Computed values

formula & space group & theory & remark & K/μ & v_l [km s⁻¹] & v_t [km s⁻¹] & Debye velocity [km s⁻¹] & Debye temperature [K] & κ_ph,min [W m⁻¹ K⁻¹] \\
\hline
SrNi5Ge2 & No. 71 & r2SCAN & metallic, and in good metals electrons carry most of the heat & 2.09 & 5.10 & 2.76 & 3.08 & 375 & 0.99 \\
Ca2[B3O3(OH)6](OH)·3H2O & No. 2 & r2SCAN & - & 1.75 & 6.44 & 3.67 & 4.07 & 608 & 1.9 \\
Ta4Fe3 & No. 191 & r2SCAN & metallic, and in good metals electrons carry most of the heat & 1.87 & 4.91 & 2.74 & 3.05 & 369 & 0.95 \\
BaMg2Pt & No. 63 & r2SCAN & metallic, and in good metals electrons carry most of the heat & 1.81 & 3.35 & 1.89 & 2.10 & 209 & 0.44 \\
FeCo3 & No. 139 & r2SCAN & metallic, and in good metals electrons carry most of the heat & 3.04 & 5.77 & 2.76 & 3.10 & 415 & 1.3 \\
TaP2O7 & No. 4 & r2SCAN & - & 1.93 & 5.14 & 2.85 & 3.17 & 392 & 1.0 \\
ordered PdGa0.75Al0.25 & No. 146 & r2SCAN & metallic, and in good metals electrons carry most of the heat & 2.56 & 5.00 & 2.54 & 2.84 & 346 & 0.94 \\
FeRhAs6 & No. 12 & r2SCAN & metallic, and in good metals electrons carry most of the heat & 1.42 & 5.73 & 3.45 & 3.82 & 430 & 1.0 \\
YHf4S8 & R-3m & r2SCAN & metallic, and in good metals electrons carry most of the heat & 1.47 & 4.49 & 2.68 & 2.97 & 315 & 0.70 \\
NiPt3Al4 & No. 146 & r2SCAN & metallic, and in good metals electrons carry most of the heat & 2.32 & 5.24 & 2.74 & 3.07 & 379 & 1.0 \\
V2CoIr2CuAl2 & No. 115 & r2SCAN & metallic, and in good metals electrons carry most of the heat & 2.72 & 5.60 & 2.78 & 3.12 & 394 & 1.1 \\
YCr4Al8 & No. 139 & r2SCAN & metallic, and in good metals electrons carry most of the heat & 1.13 & 7.25 & 4.62 & 5.08 & 597 & 1.4 \\
C27H29NO6S & No. 1 & r2SCAN+rVV10 & - & 2.55 & 3.69 & 1.87 & 2.10 & 301 & 0.96 \\
LaAgSn & No. 186 & r2SCAN & metallic, and in good metals electrons carry most of the heat & 1.79 & 3.91 & 2.21 & 2.46 & 245 & 0.52 \\
Li2PbO3 & No. 15 & r2SCAN & - & 1.75 & 4.82 & 2.75 & 3.05 & 413 & 1.2 \\
CoNb2S4 & Pnnm & r2SCAN & - & 1.41 & 6.09 & 3.67 & 4.06 & 473 & 1.1 \\